First-principles data

Formula, Symmetry, Method, Remark, Result
lanthanum diselenide, C2/m, HSE06 hybrid DFT, -, unit cell volume (12 atoms) 354.8 Å³
PbSi5C4Ge2, P3m1, HSE12s, -, unit cell volume 174.4 Å³; number of atoms in the cell 12; volume per atom 14.54 Å³
fluorite-type iron disilicide, -, PET-OMat-S (machine-learned potential), -, unit cell volume 157.6 Å³; number of formula units Z 4
Ca4TiSi4O14·5H2O, P1, r2SCAN+rVV10, -, unit cell volume (38 atoms) 370.9 Å³; volume per atom 9.760 Å³
YMg10Ag2, Fmmm, r2SCAN meta-GGA, -, unit cell volume (Z = 4) 1141 Å³
LuCsSeTe, R3m, PET-MAD-S 1.6 (machine-learned potential), -, unit cell volume (hexagonal axes) 413.8 Å³; number of formula units Z 3
cobalt platinum nitride Co3PtN, P-4m2, r2SCAN meta-GGA, not the ground state, unit cell volume 54.90 Å³; number of formula units Z 1
ordered CsMg0.5Cd0.5Sb0.25As0.75, Fmm2, r2SCAN meta-GGA, -, unit cell volume 1579 Å³; number of atoms in the cell 48
Mo3S5Se, R3, r2SCAN+rVV10, -, unit cell volume (hexagonal axes) 514.5 Å³; number of formula units Z 3
TlAgN2O4, P1, r2SCAN meta-GGA, -, unit cell volume (Z = 1) 136.1 Å³
magnesite (magnesium carbonate), R-3c, vdW-DF3-opt2, -, "unit cell volume (hexagonal axes, Z = 6) 280.5 Å³; volume per atom 9.350 Å³"
rocksalt lead telluride, Fm-3m, BLYP, -, unit cell volume 305.7 Å³; number of atoms in the cell 8
Mg3HgO4, Pmmm, SevenNet-0 (machine-learned potential), -, unit cell volume 89.85 Å³; number of formula units Z 1
Ba-Au-Ga compound Ba2Au5Ga2, P4/mmm, r2SCAN meta-GGA, -, unit cell volume (Z = 1) 220.3 Å³; volume per atom 24.48 Å³
yttrium lanthanum silicide YLaSi2, Pmc21, DFT (PBEsol), -, unit cell volume (Z = 2) 184.2 Å³; volume per atom 23.03 Å³
manganese vanadium oxide MnVO4, Cmmm, PET-OMat-S (machine-learned potential), -, unit cell volume 120.5 Å³; number of atoms in the cell 12
Cd2Ti3O8, P63mc, r2SCANh, -, unit cell volume (26 atoms) 319.5 Å³
ZrRhPdAu, Pmmm, DFT (PBEsol), -, unit cell volume (Z = 1) 63.73 Å³
magnesium manganese oxide MgMnO2, P4/mmm, r2SCAN+U, -, unit cell volume 40.88 Å³; number of atoms in the cell 4
antifluorite K2Se, Fm-3m, DFT-LDA, -, unit cell volume 416.3 Å³; number of atoms in the cell 12; volume per atom 34.69 Å³
lithium titanium vanadium oxide LiTiVO4, Imma, r2SCAN+U, -, unit cell volume 293.4 Å³; number of atoms in the cell 28
Mg3Ga2SiO8, P4332, r2SCAN meta-GGA, -, unit cell volume 543.2 Å³; number of atoms in the cell 56
Sc-Hf-Ir-Cu compound ScHfIrCu, F-43m, DFT (PBEsol), -, unit cell volume (16 atoms) 265.4 Å³
neodymium nickel phosphide NdNiP2, I-4m2, r2SCAN meta-GGA, -, unit cell volume 141.3 Å³; number of formula units Z 2